First-principles data

1. Pd9Au2Bi [P4/mmm]: DFT-r2SCAN ΔE_hull 14 meV/atom, atomisation energy per atom 3.96 eV per atom, N(EF) 0.75 per eV per atom, unrenormalized Sommerfeld coefficient γ0 21.2 mJ/(mol K²), density 13.45 g/cm3, ΔHf (incl. SOC) -0.113 eV per atom
2. LaMnGa4 [Cmcm]: DFT-r2SCAN ΔE_hull 97 meV/atom, atomisation energy per atom 3.52 eV per atom, N(EF) 0.43 per eV per atom, unrenormalized Sommerfeld coefficient γ0 6.12 mJ/(mol K²), density 6.75 g/cm3
3. La2ScPd4Ga3 [P-4m2]: DFT-r2SCAN ΔE_hull 31 meV/atom, atomisation energy per atom 4.55 eV per atom, N(EF) 0.65 per eV per atom, unrenormalized Sommerfeld coefficient γ0 15.4 mJ/(mol K²), density 7.86 g/cm3
4. Mn5B2P [I4/mcm]: DFT-r2SCAN ΔE_hull 10 meV/atom, atomisation energy per atom 4.42 eV per atom, N(EF) 0.56 per eV per atom, unrenormalized Sommerfeld coefficient γ0 10.64 mJ/(mol K²), density 6.84 g/cm3
5. Sc4SiSeS2 [P2/m]: DFT-r2SCAN ΔE_hull 24 meV/atom, atomisation energy per atom 5.39 eV per atom, N(EF) 0.36 per eV per atom, unrenormalized Sommerfeld coefficient γ0 6.80 mJ/(mol K²), density 3.81 g/cm3
6. ScGeTe [P4/nmm]: DFT-r2SCAN ΔE_hull 143 meV/atom, atomisation energy per atom 4.25 eV per atom, N(EF) 0.48 per eV per atom, unrenormalized Sommerfeld coefficient γ0 3.36 mJ/(mol K²), density 6.09 g/cm3, ΔHf (incl. SOC) -0.858 eV per atom
7. Ti3Ge [I4/mmm]: DFT-r2SCAN ΔE_hull 82 meV/atom, atomisation energy per atom 4.90 eV per atom, N(EF) 0.68 per eV per atom, unrenormalized Sommerfeld coefficient γ0 6.40 mJ/(mol K²), density 5.55 g/cm3
8. Ni3AuGe6 [R-3m]: DFT-r2SCAN ΔE_hull 37 meV/atom, atomisation energy per atom 4.19 eV per atom, N(EF) 0.32 per eV per atom, unrenormalized Sommerfeld coefficient γ0 7.6 mJ/(mol K²), density 8.56 g/cm3, ΔHf (incl. SOC) -0.123 eV per atom
9. Ba6As3Se [P21/c]: r2SCAN+rVV10 ΔE_hull 106 meV/atom, atomisation energy per atom 3.93 eV per atom, N(EF) 0.33 per eV per atom, unrenormalized Sommerfeld coefficient γ0 7.7 mJ/(mol K²), density 4.65 g/cm3
10. BaGa4AmO8 [Imm2]: DFT-r2SCAN ΔE_hull 50 meV/atom, atomisation energy per atom 5.14 eV per atom, N(EF) 0.24 per eV per atom, unrenormalized Sommerfeld coefficient γ0 8.0 mJ/(mol K²), density 6.37 g/cm3, ΔHf (incl. SOC) -2.393 eV per atom
11. Ca2Pd12Si7 [P-3]: DFT-r2SCAN ΔE_hull 0.0 meV/atom, atomisation energy per atom 4.86 eV per atom, N(EF) 0.33 per eV per atom, unrenormalized Sommerfeld coefficient γ0 16.2 mJ/(mol K²), density 7.86 g/cm3
12. La4P2TeS [P2/m]: r2SCAN+rVV10 ΔE_hull 35 meV/atom, atomisation energy per atom 5.72 eV per atom, N(EF) 0.41 per eV per atom, unrenormalized Sommerfeld coefficient γ0 7.68 mJ/(mol K²), density 5.65 g/cm3, ΔHf (incl. SOC) -2.021 eV per atom
13. MgMnNiRh [F-43m]: DFT-r2SCAN ΔE_hull 39 meV/atom, atomisation energy per atom 4.10 eV per atom, N(EF) 0.38 per eV per atom, unrenormalized Sommerfeld coefficient γ0 3.56 mJ/(mol K²), density 7.34 g/cm3
14. InPo [P63/mmc]: r2SCAN+rVV10 ΔE_hull 0.0 meV/atom, atomisation energy per atom 2.84 eV per atom, N(EF) 0.002 per eV per atom, unrenormalized Sommerfeld coefficient γ0 0.012 mJ/(mol K²), density 7.05 g/cm3, ΔHf (incl. SOC) -0.219 eV per atom
15. V4W3Ru [Pmmm]: DFT-r2SCAN ΔE_hull 21 meV/atom, atomisation energy per atom 6.31 eV per atom, N(EF) 0.43 per eV per atom, unrenormalized Sommerfeld coefficient γ0 8.08 mJ/(mol K²), density 12.57 g/cm3, ΔHf (incl. SOC) -0.184 eV per atom
16. Ni8Pt3Ga [Cm]: DFT-r2SCAN ΔE_hull 67 meV/atom, atomisation energy per atom 4.88 eV per atom, N(EF) 0.82 per eV per atom, unrenormalized Sommerfeld coefficient γ0 23.3 mJ/(mol K²), density 12.8 g/cm3, ΔHf (incl. SOC) -0.119 eV per atom
17. SrRhAsF [P4/nmm]: DFT-r2SCAN ΔE_hull 0.0 meV/atom, atomisation energy per atom 4.92 eV per atom, N(EF) 0.33 per eV per atom, unrenormalized Sommerfeld coefficient γ0 3.08 mJ/(mol K²), density 6.41 g/cm3
18. YMg4Au [P-62m]: DFT-r2SCAN ΔE_hull 17 meV/atom, atomisation energy per atom 2.76 eV per atom, N(EF) 0.60 per eV per atom, unrenormalized Sommerfeld coefficient γ0 8.46 mJ/(mol K²), density 4.74 g/cm3, ΔHf (incl. SOC) -0.372 eV per atom
19. Mg2RhGa6 [P-3m1]: DFT-r2SCAN ΔE_hull 61 meV/atom, atomisation energy per atom 3.13 eV per atom, N(EF) 0.32 per eV per atom, unrenormalized Sommerfeld coefficient γ0 6.84 mJ/(mol K²), density 6.14 g/cm3
20. Sc2PdZn [P4/mmm]: DFT-r2SCAN ΔE_hull 5 meV/atom, atomisation energy per atom 4.06 eV per atom, N(EF) 0.62 per eV per atom, unrenormalized Sommerfeld coefficient γ0 5.84 mJ/(mol K²), density 5.99 g/cm3
21. ScMg2TiCu4 [P4/mmm]: DFT-r2SCAN ΔE_hull 32 meV/atom, atomisation energy per atom 3.61 eV per atom, N(EF) 0.65 per eV per atom, unrenormalized Sommerfeld coefficient γ0 12.24 mJ/(mol K²), density 5.41 g/cm3
22. Ni2Rh [P21/m]: DFT-r2SCAN ΔE_hull 24 meV/atom, atomisation energy per atom 4.89 eV per atom, N(EF) 0.96 per eV per atom, unrenormalized Sommerfeld coefficient γ0 6.78 mJ/(mol K²), density 10.29 g/cm3
23. La2Pd2Ge [C2/c]: DFT-r2SCAN ΔE_hull 41 meV/atom, atomisation energy per atom 4.90 eV per atom, N(EF) 0.24 per eV per atom, unrenormalized Sommerfeld coefficient γ0 2.85 mJ/(mol K²), density 8.27 g/cm3
24. AgBi2IrO6 [R3]: DFT-r2SCAN ΔE_hull 74 meV/atom, atomisation energy per atom 4.07 eV per atom, N(EF) 0.15 per eV per atom, unrenormalized Sommerfeld coefficient γ0 3.4 mJ/(mol K²), density 9.50 g/cm3, ΔHf (incl. SOC) -0.833 eV per atom